Calculated properties

r²SCAN run on tetragonal CaHf2Ir3 (space group P4/mmm, No. 123) finished: Ca 3d partial density of states at the Fermi level per eV per Ca atom = 0.22, Hf 5d partial density of states at the Fermi level per eV per Hf atom = 0.30, Ir 5d partial density of states at the Fermi level per eV per Ir atom = 0.40
r²SCAN run on orthorhombic Nb2V3B6 (space group Cmmm, No. 65) finished: Nb 4d partial density of states at the Fermi level per eV per Nb atom = 0.47, V 3d partial density of states at the Fermi level per eV per V atom = 0.85, B 2p partial density of states at the Fermi level per eV per B atom = 0.053
r²SCAN run on orthorhombic CaCu5Ga7 (space group Imm2, No. 44) finished: Ca 3d partial density of states at the Fermi level per eV per Ca atom = 0.30, Cu 3d partial density of states at the Fermi level per eV per Cu atom = 0.090, Ga 4s partial density of states at the Fermi level per eV per Ga atom = 0.091, Ga 4p partial density of states at the Fermi level per eV per Ga atom = 0.25
r²SCAN run on orthorhombic La2GeSi3 (space group Imm2, No. 44) finished: La 5d partial density of states at the Fermi level per eV per La atom = 0.50, La 4f partial density of states at the Fermi level per eV per La atom = 0.15, Ge 4s partial density of states at the Fermi level per eV per Ge atom = 0.12, Ge 4p partial density of states at the Fermi level per eV per Ge atom = 0.23, Si 3p partial density of states at the Fermi level per eV per Si atom = 0.22
r²SCAN run on triclinic NiCu7Zn4 (space group P-1, No. 2) finished: Ni 3d partial density of states at the Fermi level per eV per Ni atom = 0.71, Cu 3d partial density of states at the Fermi level per eV per Cu atom = 0.096, Zn 3d partial density of states at the Fermi level per eV per Zn atom = 0.009
r2SCAN+rVV10 run on La2YBi3 (space group Immm) finished: La 5d partial density of states at the Fermi level per eV per La atom = 0.11, La 4f partial density of states at the Fermi level per eV per La atom = 0.027, Y 4d partial density of states at the Fermi level per eV per Y atom = 0.089, Bi 6s partial density of states at the Fermi level per eV per Bi atom = 0.00, Bi 6p partial density of states at the Fermi level per eV per Bi atom = 0.074
r²SCAN run on tetragonal ScZrAl (space group I4mm, No. 107) finished: Sc 3d partial density of states at the Fermi level per eV per Sc atom = 0.81, Zr 4d partial density of states at the Fermi level per eV per Zr atom = 0.83, Al 3p partial density of states at the Fermi level per eV per Al atom = 0.29
r²SCAN run on orthorhombic Y2Al2GeSi (space group Amm2, No. 38) finished: Y 4d partial density of states at the Fermi level per eV per Y atom = 0.38, Al 3p partial density of states at the Fermi level per eV per Al atom = 0.093, Ge 4s partial density of states at the Fermi level per eV per Ge atom = 0.020, Ge 4p partial density of states at the Fermi level per eV per Ge atom = 0.23, Si 3p partial density of states at the Fermi level per eV per Si atom = 0.22
r²SCAN run on orthorhombic YNiGa2 (space group Cmmm, No. 65) finished: Y 4d partial density of states at the Fermi level per eV per Y atom = 0.61, Ni 3d partial density of states at the Fermi level per eV per Ni atom = 0.45, Ga 4s partial density of states at the Fermi level per eV per Ga atom = 0.018, Ga 4p partial density of states at the Fermi level per eV per Ga atom = 0.32
r²SCAN run on monoclinic Hf2Ti3Si4 (space group P21/c, No. 14) finished: Hf 5d partial density of states at the Fermi level per eV per Hf atom = 0.63, Ti 3d partial density of states at the Fermi level per eV per Ti atom = 0.93, Si 3p partial density of states at the Fermi level per eV per Si atom = 0.091
r²SCAN run on VPd5Cu2 (space group I4/mmm) finished: V 3d partial density of states at the Fermi level per eV per V atom = 2.08, Pd 4d partial density of states at the Fermi level per eV per Pd atom = 0.35, Cu 3d partial density of states at the Fermi level per eV per Cu atom = 0.17
r²SCAN run on tetragonal SrMg6Sn2 (space group P4/mmm, No. 123) finished: Sr 4d partial density of states at the Fermi level per eV per Sr atom = 0.25, Sn 5s partial density of states at the Fermi level per eV per Sn atom = 0.048, Sn 5p partial density of states at the Fermi level per eV per Sn atom = 0.38
r²SCAN run on orthorhombic ZrPtZn (space group Cmcm, No. 63) finished: Zr 4d partial density of states at the Fermi level per eV per Zr atom = 0.91, Pt 5d partial density of states at the Fermi level per eV per Pt atom = 0.18, Zn 3d partial density of states at the Fermi level per eV per Zn atom = 0.010
r²SCAN run on orthorhombic Pd3CuGa (space group Cmcm, No. 63) finished: Pd 4d partial density of states at the Fermi level per eV per Pd atom = 0.20, Cu 3d partial density of states at the Fermi level per eV per Cu atom = 0.12, Ga 4s partial density of states at the Fermi level per eV per Ga atom = 0.054, Ga 4p partial density of states at the Fermi level per eV per Ga atom = 0.31
r²SCAN run on tetragonal Au2CuGa (space group P4/mmm, No. 123) finished: Au 5d partial density of states at the Fermi level per eV per Au atom = 0.084, Cu 3d partial density of states at the Fermi level per eV per Cu atom = 0.11, Ga 4s partial density of states at the Fermi level per eV per Ga atom = 0.098, Ga 4p partial density of states at the Fermi level per eV per Ga atom = 0.38
r²SCAN run on hexagonal Ba4Zn3Ge5 (space group P-6m2, No. 187) finished: Ba 5d partial density of states at the Fermi level per eV per Ba atom = 0.24, Zn 3d partial density of states at the Fermi level per eV per Zn atom = 0.007, Ge 4s partial density of states at the Fermi level per eV per Ge atom = 0.040, Ge 4p partial density of states at the Fermi level per eV per Ge atom = 0.30